{"formula": "Mg₂Zr₄O", "sg": "C2/m", "xc": "r2SCAN with the coupling to phonons", "γ (r2SCAN, with SOC correction if any) [mJ/(mol K²)]": 19.24}
{"formula": "TiMnS4", "sg": "P2/m", "case": "sheet, 1 layer", "xc": "HSE12s", "magnetic moment [μB/atom]": 0.50}